First-principles data

Task: estimate the DFT (r2SCAN) result for Sn13O10F6 [C2/c, #15].
Answer: mean Bader basin volume (Sn) 27.6 Å³, mean Bader basin volume (O) 13.3 Å³ and mean Bader basin volume (F) 17.2 Å³

Q: What does r²SCAN+U+rVV10 give for Mn3Sb5O9I3 [P-1]?
A: The energy of formation is -1.47 eV per atom.

Q: What does DFT (r2SCAN) give for Mg2Nb2O7 [C2/m, #12]?
A: The distance to the next valence band is 0.35 eV.

Task: estimate the DFT-PBEsol result for the (11-20) ZrPtGe surface [P63mc, #186] (d_slab = 8.6 Å).
Answer: density of states within about 0.2 eV of the Fermi level 0.517 states/eV per atom

Task: estimate the DFT (r2SCAN) result for the (101) surface of LaNi2Ge2 [I4/mmm] (ending in Ge over Ni).
Answer: work function 4.54 eV

Task: estimate the DFT (r2SCAN) result for Pa2O4Se [R-3m, #166].
Answer: mean Bader basin volume (Pa) 15.5 Å³, mean Bader basin volume (O) 10.5 Å³ and mean Bader basin volume (Se) 27.1 Å³

Q: What does DFT (r2SCAN) give for Cr2CoB2 [P4/mbm, #127]?
A: The energy of formation is -0.32 eV per atom.

Task: estimate the DFT (r2SCAN) result for Y4Cu3Ga [R-3m].
Answer: shear modulus 33.8 GPa, Young's modulus 88.0 GPa, Poisson ratio 0.30, density 6.00 g/cm³, hydrostatic bulk modulus 73.2 GPa and universal anisotropy index 0.17

Q: What does WC give for a neutral Te monovacancy (site 2 of 2) in Pt3SeTe5 [P31m, #157] (27-atom host supercell)?
A: The density of states within about 0.4 eV of the Fermi level is 0.411 states/eV per atom.

Task: estimate the r²SCAN+rVV10 result for RbSnS3 [P-1, #2].
Answer: nearest neighbours (S–S) 2.10 Å, nearest neighbours (Sn–S) 2.41 Å and nearest neighbours (Rb–S) 3.35 Å

Task: estimate the DFT (r2SCAN) result for Sr2Au3P [Pmm2, #25].
Answer: states at the Fermi level 0.29 per eV per atom

Task: estimate the DFT (r2SCAN) result for GeSi5C5Sn [P3m1, #156] (under 20 GPa) (remark: without LO-TO splitting).
Answer: top optical phonon 983 cm⁻¹

Task: estimate the DFT-PBEsol result for V2CoAuNi8 [P-4m2, #115].
Answer: density of states within about 0.4 eV of the Fermi level 1.106 states/eV per atom, spin polarisation near the Fermi level -25.34 % and largest spin moment on one atom 1.523 μB

Task: estimate the r²SCAN shifted to the HSE06 gap result for magnetoplumbite-type CaAl12O19.
Answer: refractive index at 589 nm (across c) 1.73 and refractive index at 589 nm (along c) 1.72
When it is measured, the refractive index is 1.757 (hexagonal, at 589 nm, in the basal plane) and the refractive index is 1.75 (hexagonal, at 589 nm, along c, very little SiO2, TiO2 and Fe2O3 impurity).

Task: estimate the r²SCAN+rVV10 result for Pb2EuI6 [R-3m, #166].
Answer: hole mass (in the ab plane) 11 m_e

Q: What does r²SCAN+U give for CaYMo2O8 [I-4, #82]?
A: The highest phonon frequency is 893 cm-1, the highest longitudinal phonon frequency at gamma is 892 cm-1, the mean phonon frequency is 366 cm-1, the Debye temperature of the mean phonon frequency is 702 K, the widest phonon gap is 168 cm-1 and the zero point energy is 68.0 meV/atom.

Q: What does r²SCAN+U give for FrGdMo2O8 [P-3m1, #164]?
A: The sizes of spin moments (with spin-orbit coupling, Gd) is 6.82 μB and the net spin moment (with spin-orbit coupling) is 6.97 μB per formula unit.

Q: What does hybrid DFT (HSE06) give for BaCa2Bi2 [P-3m1]?
A: The calculated band gap is 1.61 eV.

Task: estimate the DFT (r2SCAN) result for YRh2Zn2 [P4/mbm, #127] (remark: metallic, and in good metals electrons carry most of the heat).
Answer: bulk over shear modulus 2.50, longitudinal sound speed 4.95 km/s, transverse sound speed 2.53 km/s, mean sound speed 2.83 km/s, Debye temperature 335 K and minimum lattice thermal conductivity 0.88 W/(m K)

Task: estimate the DFT (r2SCAN) result for the (110) Zn2SnO4 surface [P4122, #91] (terminated by half a plane of Zn over ZnO).
Answer: surface energy 1.22 J/m²

Q: What does hybrid DFT (HSE06) give for K2Ca2US6 [C2/m, #12]?
A: The calculated least direct gap is 2.49 eV, the calculated band gap with spin-orbit coupling is 2.29 eV and the calculated least direct gap with spin-orbit coupling is 2.30 eV.

Task: estimate the DFT (r2SCAN) result for RhInSb [F-43m, #216].
Answer: shear modulus 31 GPa and Young's modulus 84 GPa

Q: What does DFT (r2SCAN) give for LuSc3S4F4 [I4mm, #107]?
A: The lowest optical phonon at the zone centre (negative if imaginary) is 97.82 cm⁻¹.

Q: What does r²SCAN+rVV10 give for C18H15Cl3N2Zn [P-1]?
A: The energy above hull is 162 meV/atom, the cohesive energy is 5.02 eV/atom and the density is 1.73 g/cm³.

Q: What does r²SCAN + SOC give for FrRbAu2 [Amm2, #38]?
A: The valence spin splitting is 240 meV and the conduction spin splitting is 39 meV.

Q: What does r²SCAN + SOC give for n-type conduction in K2WO4 [C2/m, #12]?
A: The Seebeck coefficient at 300 K (doping 1e+18 per cm³) is -430 μV/K, the Seebeck coefficient at 300 K (doping 1e+19 per cm³) is -238 μV/K, the Seebeck coefficient at 300 K (doping 1e+20 per cm³) is -83 μV/K and the Seebeck coefficient at 300 K (doping 1e+21 per cm³) is -31 μV/K.

Task: estimate the vdW-DF3-opt2 result for Pd2Au3CuSn6 [C2/m, #12].
Answer: density of states within about 0.4 eV of the Fermi level 0.369 states/eV per atom

Task: estimate the DFT (r2SCAN) result for BaSrPdF6 [Aea2, #41] (temperature: 300 K).
Answer: median free path (heat carriers) 15 nm, median speed (heat carriers) 2.0 km/s and median lifetime (heat carriers) 6.7 ps

Q: What does r²SCAN with HSE06 band edges give for Ge vacancy in chalcopyrite ZnGeP2 [I-42d] (in the growth that favours it most) (remark: further charges may be stable)?
A: The formation energy with Fermi level at valence band top (charge +2) is 1.42 eV, the formation energy with Fermi level at valence band top (charge +1) is 1.64 eV, the formation energy with Fermi level at valence band top (charge 0) is 1.98 eV, the formation energy with Fermi level at valence band top (charge -1) is 4.03 eV, the formation energy with Fermi level at valence band top (charge -2) is 5.32 eV and the formation energy with Fermi level at valence band top (charge -3) is 6.97 eV.

Q: What does HISS give for MgCu2SiSeTe3 [Cm] (+1.5% biaxial strain in the (001) plane)?
A: The lowest optical phonon at the zone centre (negative if imaginary) is 56.13 cm⁻¹.

Task: estimate the DFT (r2SCAN) result for Mg3CdO4 [Pmmm, #47] (temperature: 300 K).
Answer: frequency below which heat is carried (50%) 86 cm-1 and frequency below which heat is carried (90%) 327 cm-1

Task: estimate the DFT (r2SCAN) result for NbW3Fe8 [P3m1, #156].
Answer: site moments (Nb) -0.08 μB